- Zr on BeTe(001): DFT-r2SCAN interfacial energy per unit area (γ$_{int}$) -0.389 J m-2